Computed values

At the DFT (r2SCAN) level, AlB2-type MgB$_2$ (P6/mmm) (wavelength: 633, thickness: 10) shows a smallest principal value of ħω_p of 6.74 eV, a second-highest principal plasma energy divided by the highest of 1, a R(633 nm) of 69 %, a localized surface plasmon resonance quality factor −ε$_1$/ε$_2$ at 633 nm of 1.34, a lightness L* of 78 and an a* value of 6.